Ag1 Al1 Cu1 Ni1 (space group Pmmm), +2% equibiaxial strain in (001); DFT-PBEsol (remark: doubtful); E_strain 6.232 meV atom⁻¹
gallium vanadate (space group Cmcm), +1.5% [100] uniaxial strain; PET-OMat-S+D3(BJ) (machine-learned potential); E_strain 1.600 meV atom⁻¹; uniaxial stress (tension positive) 3.175 GPa
wurtzite InAs (space group P63mc), +1% uniaxial strain along [11-20]; DFT-PBEsol; E_strain 0.486 meV atom⁻¹; uniaxial stress (tension positive) 0.679 GPa
chalcopyrite cadmium silicon phosphide, +3.6% [110] uniaxial strain; DFT-PBEsol; E_strain 8.090 meV atom⁻¹; uniaxial stress (tension positive) 3.357 GPa
In2 N3 Sc1 (space group P-3m1), (0001) plane strained biaxially by -1.5%, remaining dimensions unchanged; DFT-r2SCAN; E_strain 9.345 meV atom⁻¹; direction-averaged in-plane stress σip (positive for tension) -7.915 GPa
Hf2 S1 Se7 Zr2 (space group P3m1), (0001) plane strained biaxially by +3%, remaining dimensions unchanged; rev-vdW-DF2; E_strain 18.06 meV atom⁻¹; direction-averaged in-plane stress σip (positive for tension) 3.747 GPa
Li2O (space group Fm-3m), +6.75% shear strain between [001] and [110]; r2SCAN+D3(BJ); E_strain 7.663 meV atom⁻¹; shearing stress 4.682 GPa
Sr4SiGeO8 (space group F222), +2.25% shear strain between [100] and [001]; PET-OMat-S (machine-learned potential); E_strain 0.788 meV atom⁻¹; shearing stress 0.711 GPa
Rb2VBr5 (space group I4mm), -0.8% uniaxial strain along [001]; SevenNet-l3i5 (machine-learned potential); E_strain 0.063 meV atom⁻¹; uniaxial stress (tension positive) -0.067 GPa
Sr4Te3 (space group R-3m), +2% uniaxial strain along [11-20]; DFT-HSE06; E_strain 1.710 meV atom⁻¹; uniaxial stress (tension positive) 0.693 GPa
Cd8S6SeTe (space group R3m), +2% uniaxial strain along [0001], other dimensions held; PET-OMAD-S (machine-learned potential); E_strain 2.906 meV atom⁻¹; uniaxial stress (tension positive) 1.757 GPa
CuGaSi2O6 (space group R3), -2% biaxial strain in the (0001) plane; SevenNet-l3i5 (machine-learned potential); E_strain 10.91 meV atom⁻¹; direction-averaged in-plane stress σip (positive for tension) -9.761 GPa
Ag1 Ca1 Mg1 Y1 (space group F-43m), +2.4% [110] uniaxial strain; PET-OMat-S (machine-learned potential); E_strain 2.283 meV atom⁻¹; uniaxial stress (tension positive) 1.184 GPa
zirconium trisulfide (space group P21/m), +1.5% [100] uniaxial strain; r2SCAN+D3(BJ); E_strain 1.374 meV atom⁻¹; uniaxial stress (tension positive) 1.476 GPa
Ba1 Cd1 O1 Po1 (space group P63mc), +0.75% equibiaxial strain in (10-10); PET-MAD-S 1.6 (machine-learned potential); E_strain 0.675 meV atom⁻¹; direction-averaged in-plane stress σip (positive for tension) 0.491 GPa
tetragonal platinum(II) sulfide, -1% [100] uniaxial strain; GFN1-xTB (tight binding); E_strain 0.365 meV atom⁻¹; uniaxial stress (tension positive) -0.604 GPa
Ag2 Mg1 Se4 Sn1 (space group I-42m), -0.75% equibiaxial strain in (110); PET-OMAD-S (machine-learned potential); E_strain 0.581 meV atom⁻¹; direction-averaged in-plane stress σip (positive for tension) -0.490 GPa
Al1 In5 N3 P3 (space group P3m1), [0001], [1-100] shear strain component = +3.6%; PET-OMat-S (machine-learned potential); E_strain 2.443 meV atom⁻¹; shearing stress 1.103 GPa
indium vanadate-V, -1.5% equibiaxial strain in (001); MACE-MPA-0 (machine-learned potential); E_strain 4.002 meV atom⁻¹; direction-averaged in-plane stress σip (positive for tension) -3.847 GPa
Ca1 Mg2 Sb2 (space group P-3m1), +1.5% strain along [11-20], no Poisson relaxation; SG4; E_strain 1.527 meV atom⁻¹; uniaxial stress (tension positive) 1.191 GPa
As4 Ge2 Hg1 Mg1 (space group I-4), +2.4% strain along [001], no Poisson relaxation; DFT-r2SCAN; E_strain 3.518 meV atom⁻¹; uniaxial stress (tension positive) 1.863 GPa
In2 O6 Ti1 Zn1 (space group R3), -4.5% strain along [0001], no Poisson relaxation; SevenNet-l3i5 (machine-learned potential); E_strain 3.500 meV atom⁻¹; uniaxial stress (tension positive) -2.780 GPa
As2 In5 Sb3 (space group Imm2), -3% equibiaxial strain in (001); DFT (LDA); E_strain 12.88 meV atom⁻¹; direction-averaged in-plane stress σip (positive for tension) -2.272 GPa
Ag4InGa (space group Cmcm), -1% biaxial strain in the (100) plane; PET-OMAD-S (machine-learned potential); E_strain 1.629 meV atom⁻¹; direction-averaged in-plane stress σip (positive for tension) -1.512 GPa
Ga7AlSe5S3 (space group P3m1), +2.25% biaxial strain in the (0001) plane; rev-vdW-DF2; E_strain 7.541 meV atom⁻¹; direction-averaged in-plane stress σip (positive for tension) 2.351 GPa
stibnite-type bismuth sulfide, -2% [001] uniaxial strain; CHGNet 0.3.0+D3(BJ) (machine-learned potential); E_strain 0.635 meV atom⁻¹; uniaxial stress (tension positive) -0.411 GPa
Ba2 Ga1 Nb1 O6 (space group Fm-3m), -1.5% equibiaxial strain in (111); r2SCAN+D3(BJ)-ATM; E_strain 7.055 meV atom⁻¹; direction-averaged in-plane stress σip (positive for tension) -5.915 GPa
zinc aluminum selenide (space group P-42m), +1.5% strain along [110], no Poisson relaxation; r2SCAN+rVV10; E_strain 1.806 meV atom⁻¹; uniaxial stress (tension positive) 1.614 GPa
Ge5 Si3 (space group R3m), -1.5% equibiaxial strain in (0001); MACE-MPA-0 (machine-learned potential); E_strain 5.649 meV atom⁻¹; direction-averaged in-plane stress σip (positive for tension) -2.783 GPa
Hf2 Pt1 S1 Se3 Te2 (space group Cm), +3% equibiaxial strain in (001); r2SCAN+D3(BJ); E_strain 16.90 meV atom⁻¹; direction-averaged in-plane stress σip (positive for tension) 3.442 GPa
As1 B2 Sb1 (space group R3m), +3% strain along [1-100], no Poisson relaxation; DFT (LDA); E_strain 10.87 meV atom⁻¹; uniaxial stress (tension positive) 7.641 GPa
Cu1 Ge3 Ni1 O8 (space group Cm), -1.5% equibiaxial strain in (100); DFT-PBEsol (remark: doubtful: two programs disagree under PBEsol); E_strain 5.973 meV atom⁻¹